r²SCAN+rVV10 with HSE06 band edges predicts that N substituting for S (N_{S}) in PtP2S6 (C2, #5) (4c site at fractional coordinates (0.24, -0.0, 0.76), growth optimized for forming this defect) (remark: further charges may be stable) has a formation energy with Fermi level at valence band top (charge 0) of 3.40 eV and a formation energy with Fermi level at valence band top (charge -1) of 4.41 eV.

r²SCAN+rVV10 with HSE06 band edges predicts that Ce substituting for In (Ce_{In}) in AlIn7As8 (F-43m, #216) (4a site (0, 0, 0), most favorable growth conditions for the defect) has a formation energy with Fermi level at valence band top (charge +1) of 1.99 eV and a formation energy with Fermi level at valence band top (charge 0) of 2.17 eV.

r²SCAN with HSE06 band edges gives C substituting for O (C_{O}) in WSr3O6 (R-3, #148) (at (0.03, 0.18, 0.41), Wyckoff 18f, defect E_form minimized over allowed chemical potentials) (remark: further charges may be stable) a formation energy with Fermi level at valence band top (charge +4) of -4.11 eV, a formation energy with Fermi level at valence band top (charge +3) of -3.46 eV, a formation energy with Fermi level at valence band top (charge +2) of -1.60 eV, a formation energy with Fermi level at valence band top (charge +1) of 0.94 eV, a formation energy with Fermi level at valence band top (charge 0) of 4.27 eV and a formation energy with Fermi level at valence band top (charge -1) of 7.60 eV.

r²SCAN+rVV10 with HSE06 band edges predicts that F substituting for O (F_{O}) in Sn3O4 (P21/c, #14) (Wyckoff 4e, fractional coordinates (0.23, 0.68, 0.5), defect formation energy minimized over allowed chemical potentials) has a formation energy with Fermi level at valence band top (charge +1) of -0.82 eV, a formation energy with Fermi level at valence band top (charge 0) of 1.28 eV and a formation energy with Fermi level at valence band top (charge -1) of 3.13 eV.